crystal; symmetry; method; remark; magnetic moment [μB/formula unit]
La2Ce5O10Te2; I4/mmm, tetragonal; DFT (PBE); -; 2.00
LuMg3; R3m, rhombohedral; r2SCAN meta-GGA; -; 0.00
Cr2Th3P2O4; I4/mmm; r2SCAN meta-GGA; -; 0.00
Y2RhAl; Fm-3m, cubic; DFT (PBEsol); -; 0.00
CdI2; P-3m1, trigonal; DFT (PBE); -; 0.00
RbMoH2Cl8; P-1, triclinic; r2SCAN+U+rVV10; -; 1.00
Ti4FeAl2O; P-3m1, trigonal; GAM; doubtful: it relaxed to a cell whose proportions differ from the given one's by over 8%; 2.32
ScNi2Ge; P6_3/mmc, hexagonal; r2SCAN meta-GGA; -; 0.00
CsAs4O6Cl; P6/mmm, hexagonal; r2SCAN+rVV10; -; 0.00
Al6Am4O12Se; I-43m; r2SCAN meta-GGA; -; 0.00
Tc2Al3; P-3m1, trigonal; r2SCAN meta-GGA; -; 0.00
GdZnPb; P6_3/mmc, hexagonal; DFT (PBEsol); another spin order may be lower; 7.13
Cs2RbInCl6; P1, triclinic; r2SCAN+rVV10; -; 0.00
Mg3AsP; P3m1, trigonal; r2SCAN+rVV10; -; 0.00
BeCoO2; I-42d, tetragonal; r2SCAN meta-GGA; -; 0.00
FePS3; C2/m; RPBE; in its own antiferromagnetic order; 0.00
CuFeO(OH)2F; Cc, monoclinic; r2SCAN+rVV10; -; 0.00
Ca2TiO4; I4/mmm, tetragonal; r2SCAN meta-GGA; -; 0.00
EuZn2P2; P-3m1, trigonal; DFT (PBEsol); -; 6.99
K4ScCr2F12; I41md; r2SCAN meta-GGA; -; 0.00
EuZnGaSi5As2; P-3m1, trigonal; r2SCAN meta-GGA; the magnetic order is undecided; 7.0
BiFeB2O6; R-3; DFT (PBEsol); not the ground state; 5.0
CoPtNi; P-6m2; DFT-LDA; another spin order may be lower; 2.89
Ni3Ga; P6_3/mmc, hexagonal; r2SCAN meta-GGA; -; 0.00
MnFe4Ni2Ga; Amm2; r2SCAN meta-GGA; another spin order may be lower; 15.83
FeTe; P6_3/mmc, hexagonal; r2SCAN meta-GGA; other calculations of this phase find no net moment; 2.80
In2GeS; I-42d, tetragonal; HSE06 hybrid DFT; -; 0.00
NaCuMnO4; Pm, monoclinic; r2SCAN+U; the magnetic order is undecided; 1.00
Cs2Mg3Te4; Ibam, orthorhombic; r2SCANh; -; 0.00
BaAl2Te4; P4/nbm, tetragonal; r2SCAN+rVV10; -; 0.00
B3 CaSe; -; r2SCAN meta-GGA; -; 0.00
Rb5Mn6F17; Immm, orthorhombic; r2SCAN+U; -; 0.00